Computed values

Formula  Symmetry  System  experiment  Method  Computed lowest direct bandgap [eV]
galena (PbS)  Fm-3m  at 4.5 GPa  PbS (rocksalt, Fm-3m) at ambient pressure: smallest direct gap 0.41 eV (300 K, direct)  AM05  0.148